BeHfN₂ [I4̄2d, tetragonal] by r2SCAN+rVV10 → magnetic moment 0.00 μB/formula unit
Al₃GeRh₄ [Im3̄m, cubic] by DFT (r2SCAN) (remark: the magnetic order is undecided) → magnetic moment 0.76 μB/formula unit
Nb2NiAl3 [R-3m] by r2SCAN+rVV10 → magnetic moment 0.00 μB/formula unit
CaMgTi2O6 [P42mc] by DFT (r2SCAN) → magnetic moment 0.00 μB/formula unit
Fe3InGe2 [P6/mmm] by DFT (r2SCAN) → magnetic moment 0.00 μB/formula unit
NbO₆SrW [P4/mmm, tetragonal] by DFT (r2SCAN) → magnetic moment 0.00 μB/formula unit
LiInO2 [Pmm2] by DFT (r2SCAN) → magnetic moment 0.00 μB/formula unit
Ca₃Ir₂Mn₂O₁₂ [P1, triclinic] by r2SCAN+U → magnetic moment 2.00 μB/formula unit
C₃CrSiTi [P3m1, trigonal] by DFT (PBEsol) (remark: another spin order may be lower) → magnetic moment 1.68 μB/formula unit
Fe₂La₇Pb [P4/mbm, tetragonal] by DFT (PBE) → magnetic moment 0.00 μB/formula unit
Hg₂O₃Zn [P2₁, monoclinic] by r2SCAN+rVV10 → magnetic moment 0.00 μB/formula unit
Y31WAg32 [Im-3m] by DFT (r2SCAN) (remark: the magnetic order is undecided) → magnetic moment 2.49 μB/formula unit
rhombohedral bismuth iodide [R3̄, rhombohedral] by HSE06+D3 → magnetic moment 0.00 μB/formula unit
Cr2Se3 [R-3c] by DFT-LDA → magnetic moment 6.0 μB/formula unit
CuGeLaNa₂Si₄Sr₃Zn₄ [R3m, rhombohedral] by r2SCAN+rVV10 → magnetic moment 0.00 μB/formula unit
Co₃Fe₂MnP₃ [Amm2, orthorhombic] by DFT (PBEsol) (remark: another spin order may be lower) → magnetic moment 7.11 μB/formula unit